Simulation summary

intermetallic Cu2In3 (space group P-3m1) by HSE -> cell volume (5 atoms) 98.44 Å³
intermetallic Zr6IrBi2 (space group P-62m) by r²SCAN -> conventional cell volume 203.7 Å³, number of atoms in the cell 9, volume per atom 22.63 Å³
CrB-type scandium monosilicide (space group Cmcm) by HISS -> volume of the conventional unit cell (Z = 4) 142.7 Å³
calcium copper silicide (CaCu2Si2) (space group I4/mmm) by r²SCAN -> conventional cell volume 160.6 Å³, number of formula units Z 2, volume per atom 16.06 Å³